Simulation summary

| Compound | Symmetry | Case | Theory | Result |
|---|---|---|---|---|
| CuRuLiSi | R-3m, no. 166 | - | DFT-r2SCAN | density ρ 7.11 g/cm^3; cohesive energy 4.42 eV per atom; Fermi-level density of states 0.358 per eV per atom |
| IrFe2 | P4/nmm, no. 129 | - | DFT-r2SCAN | density ρ 12.91 g/cm^3; energy above the convex hull of competing phases 10 meV per atom; cohesive energy 5.65 eV per atom; Fermi-level density of states 0.30 per eV per atom |
| AgW3 | Pm-3m, no. 221 | - | DFT-PBE | volume 16.2 Å^3/atom |
| YOI | P4/nmm | - | r²SCAN+rVV10 | average electron effective mass 1.76 mₑ |
| BeMg2Br6 | P-31m, no. 162 | - | rev-vdW-DF2 | net magnetic moment μ 0.00 μ_B/atom |
| half-Heusler TiPtGe | F-43m | at 12 GPa | DFT-PBEsol | volume 16.2 Å^3/atom |
| alpha-hafnium metal | - | - | DFT-PBE | min. optical phonon freq. at Γ (imag. as negative) 81.13 cm⁻¹ |
| MgZnO2 | P4/mmm | -1.2% biaxial strain in the (001) plane | PW91 | volume 9.8 Å^3/atom |
| FeNaP | P4/nmm, no. 129 | - | r²SCAN+rVV10 | highest magnetic moment on any atom 2.66 μB; saturation magnetic polarisation J_s 0.00 T; ferromagnetic stabilization energy relative to the lowest competing magnetic order -267 meV per magnetic atom |
| CuTiF6 | P4/mmm | - | DFT-HSE06 | net magnetic moment μ 0.00 μ_B/atom |
| Cu2BaNa2As2 | Pm, no. 6 | - | DFT-r2SCAN | calculated electronic band gap 0.71 eV |
| SnPbTe2 | R3m, no. 160 | - | DFT-r2SCAN | enthalpy of formation -0.38 eV per atom |
| Rh2PaB2C | I4/mmm, no. 139 | - | DFT-r2SCAN | density ρ 10.64 g/cm^3; cohesive energy 6.85 eV per atom; Fermi-level density of states 0.482 per eV per atom |
| Cr3MgNa4O12 | Cc, no. 9 | - | DFT-r2SCAN | calculated minimum direct band gap 2.89 eV |
| Bi2PdCs2 | Cmcm, no. 63 | - | r²SCAN with spin-orbit coupling | VB-edge spin splitting Δ_v from r2SCAN 0.000 meV; Rashba spin-orbit coupling strength at the top of the valence band in r2SCAN 0.00 eV Å; conduction-band-edge spin splitting calculated with r²SCAN 0.000 meV; Rashba parameter at the conduction band minimum (r2SCAN) 0.00 eV Å; ΔE_valley (VBM, r2SCAN) 0.000 meV |
| Be3Zn4Si3O12S | P-43n, no. 218 | - | DFT-r2SCAN | static relative permittivity 6.4 |